First-principles data

r2SCAN+U run on AlCrV2O6 [R3] finished: heat capacity Cv at 50 K = 8 J/(mol K), heat capacity Cv at 100 K = 46 J/(mol K), heat capacity Cv at 200 K = 130 J/(mol K), heat capacity Cv at 298 K = 178 J/(mol K), heat capacity Cv at 600 K = 228 J/(mol K), heat capacity Cv at 1000 K = 241 J/(mol K)
r2SCAN run on UHfN2 [R-3m] finished: distance to the convex hull = 0.0 meV/atom, cohesive energy Ec = 7.14 eV/atom, total density of states (TDOS) at EF = 0.33 per eV per atom, unenhanced Sommerfeld coefficient γ = 3.08 mJ/(mol K²), ρ_calc = 14.11 g/cm3, formation energy with SOC = -1.797 eV/atom
r2SCAN, harmonic, at constant volume run on Au₂CaRbAs₂ [P-3m1, no. 164] finished: r2SCAN harmonic phonon heat capacity at 298 K = 145.2 J/(mol K)
PBEsol+DMFT run on Ni₄Pt₂Pd [C2/m, no. 12] finished: Sommerfeld constant = 69.412 mJ/(mol K²)
PET-OMAD-S (machine-learned potential) run on InYN₂ [I4₁/amd, no. 141] finished: entropy at 298.15 K = 94.08 J/(mol K)
a learned potential, quasi-harmonic to first order, at constant pressure, without any electrons' part, on a structure that the potential relaxed and DFT didn't run on TiSc₂B₄N [R-3m, no. 166] finished: heat capacity at constant pressure at 300 K by a learned potential = 130.4 J/(mol K)
PBEsol+DMFT run on Al₂Co [P-62m, no. 189] finished: Sommerfeld constant = 2.877 mJ/(mol K²)
r2SCAN run on RuRh4 [R-3m] finished: distance to the convex hull = 18 meV/atom, cohesive energy Ec = 5.60 eV/atom, total density of states (TDOS) at EF = 1.16 per eV per atom, unenhanced Sommerfeld coefficient γ = 13.75 mJ/(mol K²), ρ_calc = 12.45 g/cm3; vs experiment: Rh0.8Ru0.2 (alloy, Fm-3m): Sommerfeld coefficient 4.59 mJ/(mol K²) (low-temperature specific heat)
r2SCAN, harmonic run on ZnCa₄O₅ [R-3m, no. 166] finished: r2SCAN ratio of the top to the bottom of the first phonon gap (1 if gapless) = 1, zero-point energy (r2SCAN) = 53.9 meV/atom, entropy of lattice vibrations at 298 K at the r2SCAN level = 212 J/(mol K)
r2SCAN+rVV10 run on AgGe5Te6 [C2/m] finished: distance to the convex hull = 35 meV/atom, cohesive energy Ec = 3.24 eV/atom, total density of states (TDOS) at EF = 0.42 per eV per atom, unenhanced Sommerfeld coefficient γ = 11.8 mJ/(mol K²), ρ_calc = 6.67 g/cm3, formation energy with SOC = -0.026 eV/atom
r2SCAN run on Al₄InIr₅ [P4/mmm, no. 123] finished: distance to the convex hull = 3 meV/atom, cohesive energy Ec = 6.11 eV/atom, total density of states (TDOS) at EF = 0.24 per eV per atom, unenhanced Sommerfeld coefficient γ = 5.8 mJ/(mol K²), ρ_calc = 13.93 g/cm3, formation energy with SOC = -0.840 eV/atom
r2SCAN run on Ga₂PdNiCa [I-4m2, no. 119] finished: distance to the convex hull = 64 meV/atom, cohesive energy Ec = 3.88 eV/atom, total density of states (TDOS) at EF = 0.52 per eV per atom, unenhanced Sommerfeld coefficient γ = 6.10 mJ/(mol K²), ρ_calc = 6.50 g/cm3
r2SCAN, harmonic run on LiN2 [R-3m] finished: r2SCAN ratio of the top to the bottom of the first phonon gap (1 if gapless) = 3.8, zero-point energy (r2SCAN) = 88.5 meV/atom, entropy of lattice vibrations at 298 K at the r2SCAN level = 50.7 J/(mol K)
r2SCAN run on CaAuInGa [Amm2] finished: distance to the convex hull = 27 meV/atom, cohesive energy Ec = 3.30 eV/atom, total density of states (TDOS) at EF = 0.26 per eV per atom, unenhanced Sommerfeld coefficient γ = 2.48 mJ/(mol K²), ρ_calc = 8.10 g/cm3, formation energy with SOC = -0.628 eV/atom
r2SCAN run on HfTaCr [Imma] finished: distance to the convex hull = 65 meV/atom, cohesive energy Ec = 5.87 eV/atom, total density of states (TDOS) at EF = 1.09 per eV per atom, unenhanced Sommerfeld coefficient γ = 7.68 mJ/(mol K²), ρ_calc = 12.75 g/cm3, formation energy with SOC = 0.055 eV/atom
r2SCAN+rVV10 run on a-Bi₀.₅₈Pb₀.₄₂Ox (remark: a learned potential made the glass) finished: vibrational entropy at room temperature = 3.90 k_B per atom, zero-point energy = 44.6 meV/atom
r2SCAN run on Au₃Pd₄Nb₂ [C2/m, no. 12] finished: distance to the convex hull = 16 meV/atom, cohesive energy Ec = 4.72 eV/atom, total density of states (TDOS) at EF = 0.34 per eV per atom, unenhanced Sommerfeld coefficient γ = 7.20 mJ/(mol K²), ρ_calc = 13.81 g/cm3, formation energy with SOC = -0.344 eV/atom
r2SCAN+rVV10 run on BiSb₃Se₆ [P2₁/m, no. 11] finished: vibrational entropy S_vib at T = 50 K = 87 J/(mol K), vibrational entropy S_vib at T = 100 K = 201 J/(mol K), vibrational entropy S_vib at T = 200 K = 353 J/(mol K), vibrational entropy S_vib at T = 298 K = 449 J/(mol K), vibrational entropy S_vib at T = 600 K = 620 J/(mol K), vibrational entropy S_vib at T = 1000 K = 747 J/(mol K)
r2SCAN+rVV10 run on Ga₂BaTe₄ [Cccm, no. 66] finished: heat capacity Cv at 50 K = 88.2 J/(mol K), heat capacity Cv at 100 K = 137.2 J/(mol K), heat capacity Cv at 200 K = 163.1 J/(mol K), heat capacity Cv at 298 K = 169.4 J/(mol K), heat capacity Cv at 600 K = 172.9 J/(mol K), heat capacity Cv at 1000 K = 174.3 J/(mol K)
r2SCAN+U+rVV10 run on Cs3Cr2Br9 [P63/mmc] finished: heat capacity Cv at 50 K = 185 J/(mol K), heat capacity Cv at 100 K = 274 J/(mol K), heat capacity Cv at 200 K = 325 J/(mol K), heat capacity Cv at 298 K = 337 J/(mol K), heat capacity Cv at 600 K = 346 J/(mol K), heat capacity Cv at 1000 K = 349 J/(mol K)
r2SCAN run on W₂Ti [I4/mmm, no. 139] finished: distance to the convex hull = 43 meV/atom, cohesive energy Ec = 6.90 eV/atom, total density of states (TDOS) at EF = 0.97 per eV per atom, unenhanced Sommerfeld coefficient γ = 6.84 mJ/(mol K²), ρ_calc = 14.44 g/cm3, formation energy with SOC = -0.015 eV/atom
PBEsol+DMFT run on Ni₂ZrLaGe₂ [P-3m1, no. 164] finished: Sommerfeld constant = 10.626 mJ/(mol K²)
PBEsol+DMFT run on CrW₄Ta₃(110) slab [P4/mmm, no. 123], thickness t = 4.5 Å finished: Sommerfeld constant = 22.472 mJ/(mol K²)
r2SCAN+rVV10 run on RbPSeS₂ [Immm, no. 71] finished: heat capacity Cv at 50 K = 48.0 J/(mol K), heat capacity Cv at 100 K = 76.5 J/(mol K), heat capacity Cv at 200 K = 100.5 J/(mol K), heat capacity Cv at 298 K = 110.5 J/(mol K), heat capacity Cv at 600 K = 120.5 J/(mol K), heat capacity Cv at 1000 K = 123.0 J/(mol K)
r2SCAN, harmonic, at constant volume run on Ta₂ZrC₃ [P-3m1, no. 164] finished: r2SCAN harmonic phonon heat capacity at 298 K = 111.0 J/(mol K)
r2SCAN run on V13Rh3 [Amm2] finished: distance to the convex hull = 26 meV/atom, cohesive energy Ec = 5.08 eV/atom, total density of states (TDOS) at EF = 0.67 per eV per atom, unenhanced Sommerfeld coefficient γ = 25.1 mJ/(mol K²), ρ_calc = 7.63 g/cm3
PBEsol+DMFT run on AlWNbTi(110) slab [P4mm, no. 99], thickness t = 9.2 Å finished: Sommerfeld constant = 7.564 mJ/(mol K²)
r2SCAN+rVV10 run on a-Sn₀.₄₄In₀.₂₁Ga₀.₁₈Al₀.₁₇Ox (remark: a learned potential made the glass) finished: vibrational entropy at room temperature = 2.29 k_B per atom, zero-point energy = 71.1 meV/atom
PBEsol+DMFT run on Co₂YSi₂ [I4/mmm, no. 139] finished: Sommerfeld constant = 8.015 mJ/(mol K²)
r2SCAN run on Ga₄PtPd₃Ca₂ [P-4m2, no. 115] finished: distance to the convex hull = 29 meV/atom, cohesive energy Ec = 4.15 eV/atom, total density of states (TDOS) at EF = 0.50 per eV per atom, unenhanced Sommerfeld coefficient γ = 11.8 mJ/(mol K²), ρ_calc = 7.78 g/cm3, formation energy with SOC = -0.794 eV/atom
PBEsol+DMFT run on GaTi₂N [R-3m, no. 166] finished: Sommerfeld constant = 5.076 mJ/(mol K²)
r2SCAN+rVV10 run on Cs₃OBr [P6₃/mmc, no. 194] finished: vibrational entropy S_vib at T = 50 K = 70.0 J/(mol K), vibrational entropy S_vib at T = 100 K = 134.0 J/(mol K), vibrational entropy S_vib at T = 200 K = 211.5 J/(mol K), vibrational entropy S_vib at T = 298 K = 259.0 J/(mol K), vibrational entropy S_vib at T = 600 K = 345.0 J/(mol K), vibrational entropy S_vib at T = 1000 K = 408.0 J/(mol K)